Computed values

Crystal; Space group; Case; Method; Remark; Result; measured
La4RhIr2; No. 12; -; DFT (r2SCAN); -; E_form -0.75 eV atom⁻¹; -
DyOF; R-3m; F vacancy; r2SCAN with HSE06 band edges; further charges may be stable; "unpaired-spin count for q = +1 0.00; unpaired-spin count for q = 0 1; unpaired-spin count for q = -1 0.00"; -
La3AgAl3Sn2; No. 189; -; DFT (r2SCAN); -; "CIE L* 80; color coordinate a* 1; CIELAB b* 1; chroma C* 2"; -
Ag3SbSe4; No. 121; -; r2SCAN + SOC; The undoped crystal's own electrons and holes change the coefficient by 10 μV/K or more up to 10¹⁹ per cm³ at 300 K, up to 10²⁰ at 600 K and up to 10²⁰ at 900 K, and the second set's often at heavier doping and lower temperature too. Those values, of which some even have their sign reversed, hang on the gap, and on giving electrons and holes the same relaxation time. r2SCAN can close a real gap. HSE06 gives these bands a gap of 0.45 eV; "equilibrium electron-hole pair density of the undoped crystal at 300 K 1.4e+18 cm^-3; equilibrium electron-hole pair density of the undoped crystal at 600 K 7.4e+18 cm^-3; equilibrium electron-hole pair density of the undoped crystal at 900 K 2.7e+19 cm^-3"; -
Cu2ZnGeS4(001)/InGaN2(010) [wurtzite (10-10)] heterojunction; -; -; r2SCAN+rVV10 with HSE06 band edges; -; "valence band offset of Cu2ZnGeS4 with respect to InGaN2 0.46 eV; conduction band offset of Cu2ZnGeS4 with respect to InGaN2 0.53 eV"; -
CaY2Sn9; P4/mmm; -; DFT (r2SCAN); -; bulk modulus K 58 GPa; -
Ra3Ta2O8; R-3m; -; DFT (r2SCAN); -; "theoretical direct band gap 5.01 eV; theoretical Eg^SOC 4.87 eV"; -
SrP(10-10)/CuGaS2(101) heterojunction; -; -; r2SCAN+rVV10 with HSE06 band edges; -; "valence band offset of SrP with respect to CuGaS2 0.783 eV; conduction band offset of SrP with respect to CuGaS2 -0.264 eV"; -
tetragonal LiNH2; -; -; DFT (r2SCAN); -; "convex hull distance ΔE_hull 0.0 meV per atom; energy of cohesion 3.32 eV atom⁻¹; density ρ 1.22 g/cm³"; density = 1.178 g/cm³ (290.65 K)
AgAl3As2Se2; No. 115; vanadium substitutional on aluminum, 2f position, fractional coordinates 0.5, 0.5, 0.26, optimal growth conditions for forming this defect; r2SCAN with HSE06 band edges; further charges may be stable; formation energy with the Fermi level at midgap 1.05 eV; -
MoFe2 Laves phase; No. 194; (0001) surface plane, outermost layer Fe, subsurface Mo and, on the other side, outermost layer Mo, subsurface 3 Fe; DFT (r2SCAN); -; "mean specific surface energy 2.94 J/m^2; average isotropic surface stress (positive = tensile) 0.1 N/m"; -
Li3Rh2NpS6; No. 12; -; DFT (r2SCAN); -; "minimum rhodium–sulfur bond distance d_min 2.42 Å; minimum lithium–sulfur bond distance d_min 2.46 Å; minimum neptunium–sulfur bond distance d_min 2.71 Å"; -
Mg3Rh4B2; No. 10; -; DFT (r2SCAN); -; "distance between nearest boron atoms 1.91 Å; minimum rhodium–boron bond distance d_min 2.12 Å; minimum magnesium–boron bond distance d_min 2.60 Å; minimum magnesium–rhodium bond distance d_min 2.67 Å"; -
Sr2Ni3Sn5; No. 72; -; DFT (r2SCAN); -; theoretical Eg^SOC 0.00 eV; -
V2O2(CN2); No. 164; -; DFT (r2SCAN); -; "electron effective mass for density of states calculations 1.8 m_e; CB effective density of states at 300 K 6.1e+19 cm^-3; CB1–CB2 separation within the CBM spin channel 0.57 eV; energy of the opposite-spin conduction band minimum above the CBM 0.86 eV; hole eff. mass 2.2 m_e; m*_DOS,h 5.2 m_e"; -
NbS/Ge(111) metal-semiconductor junction; -; -; DFT (r2SCAN); -; interfacial energy -0.46 J/m^2; -
CaMgSi2O6; No. 15; -; DFT (r2SCAN); -; "electron effective mass for density of states calculations 0.49 m_e; CB effective density of states at 300 K 8.5e+18 cm^-3; energy offset of the second conduction band from the first 2.31 eV; hole eff. mass 6.7 m_e; m*_DOS,h 9.2 m_e; VB effective density of states at 300 K 7e+20 cm^-3"; -
Hf4BN3; P4/mmm; -; DFT (r2SCAN); -; magnetic moment per atom 0.00 μB per atom; -
TlGaP4O12; No. 12; -; DFT (r2SCAN); -; "mean Bader charge on thallium atoms 0.89 e; mean Bader charge on gallium atoms 2.15 e; mean Bader charge on phosphorus atoms 3.88 e; mean Bader charge on oxygen atoms -1.55 e"; -
Sc3NiCu2; Cmmm; -; DFT (PBEsol); -; DOS within ~0.4 eV of EF 0.731 states/eV per atom; -
Hf2AlSn; No. 11; -; DFT (r2SCAN); -; worst-axis ρ0λ 32.6 ×10⁻¹⁶ Ω m²; -
inverse spinel MgGa2O4; No. 74; nitrogen substitutional on oxygen (N_O), 8i site at (0.24, 0.25, 0.0); r2SCAN with HSE06 band edges; -; "charge-state transition level (+/0) referenced to the VBM 1.27 eV; charge-state transition level (+/0) under the CBM 3.28 eV; charge-state transition level (0/−) referenced to the VBM 2.52 eV; charge-state transition level (0/−) under the CBM 2.03 eV"; -
CuF3; No. 12; atomically thin sheet, thickness of 2 layers; r2SCAN+D4; -; cleavage energy Ecl 0.20 J/m^2; -
Sc4ZnSnN2; No. 187; -; DFT (r2SCAN); -; "occupation n_3d per Sc atom 1.7; EF-referenced center of mass of the occupied Sc 3d partial DOS -2.46 eV; occupation n_3d per Zn atom 10; EF-referenced center of mass of the occupied Zn 3d partial DOS -7.00 eV; occupation n_5s per Sn atom 1.5; EF-referenced center of mass of the occupied Sn 5s partial DOS -7.49 eV"; -